## monoclinic yttrium scandium zirconium phosphide (YScZr2P4) in P2/m, monoclinic
r2SCAN results
Zr–P nearest-neighbor distance: 2.64 Å
Sc–P nearest-neighbor distance: 2.70 Å
Y–P nearest-neighbor distance: 2.75 Å

## monoclinic Ta3Mo5 intermetallic in P2/m, monoclinic
r2SCAN results
shortest Mo–Mo bond length: 2.70 Å
Ta–Mo nearest-neighbor distance: 2.75 Å

## Mg4Au3Bi in R-3m
r2SCAN results
Mg–Au nearest-neighbor distance: 2.73 Å
Mg–Bi nearest-neighbor distance: 3.06 Å

## orthorhombic Ca3Zn2In9 intermetallic in Immm, orthorhombic
r2SCAN results
Zn–In nearest-neighbor distance: 2.86 Å
shortest In–In bond length: 2.88 Å
Ca–Zn nearest-neighbor distance: 3.27 Å
Ca–In nearest-neighbor distance: 3.36 Å

## cubic MgNbRu2 intermetallic in Fm-3m, cubic
r2SCAN results
Mg–Ru nearest-neighbor distance: 2.70 Å
Nb–Ru nearest-neighbor distance: 2.70 Å

## orthorhombic rubidium indium oxide (RbInO) in Cmcm, orthorhombic
r2SCAN results
In–O nearest-neighbor distance: 2.19 Å
Rb–O nearest-neighbor distance: 2.86 Å

## Ca2AgGa3 in Fmmm
r2SCAN results
shortest Ga–Ga bond length: 2.56 Å
Ag–Ga nearest-neighbor distance: 2.64 Å
Ca–Ag nearest-neighbor distance: 3.19 Å

## orthorhombic cadmium neptunium molybdenum oxide (Cd2NpMoO8) in Cmmm, orthorhombic
r²SCAN+U results
Mo–O nearest-neighbor distance: 1.85 Å
Np–O nearest-neighbor distance: 1.91 Å
Cd–O nearest-neighbor distance: 2.22 Å

## monoclinic FeGeS in P21/c, monoclinic
r2SCAN results
Fe–S nearest-neighbor distance: 2.21 Å
Fe–Ge nearest-neighbor distance: 2.32 Å

## orthorhombic Y3Ni4 intermetallic in Immm, orthorhombic
r2SCAN results
shortest Ni–Ni bond length: 2.27 Å
Y–Ni nearest-neighbor distance: 2.80 Å

## monoclinic AuSe2O5 in C2/c, monoclinic
r²SCAN+rVV10 results
Se–O nearest-neighbor distance: 1.68 Å
Au–O nearest-neighbor distance: 2.13 Å

## triclinic cobalt vanadium oxide (CoVO3) in P-1, triclinic
r²SCAN+U results
V–O nearest-neighbor distance: 1.78 Å
Co–O nearest-neighbor distance: 2.00 Å

## orthorhombic Y3Co3Ga8 intermetallic in Immm, orthorhombic
r2SCAN results
Co–Ga nearest-neighbor distance: 2.52 Å
Y–Co nearest-neighbor distance: 2.91 Å
Y–Ga nearest-neighbor distance: 2.98 Å

## monoclinic Ba8Rh2Au intermetallic in C2/m, monoclinic
r²SCAN+rVV10 results
Ba–Rh nearest-neighbor distance: 2.80 Å
Ba–Au nearest-neighbor distance: 3.16 Å

## orthorhombic Ni2O(PO4) in Pnma, orthorhombic
r²SCAN+U results
P–O nearest-neighbor distance: 1.49 Å
Ni–O nearest-neighbor distance: 1.92 Å

## monoclinic Ag6Te2Se in C2/m, monoclinic
r2SCAN results
Ag–Se nearest-neighbor distance: 2.78 Å
Ag–Te nearest-neighbor distance: 2.84 Å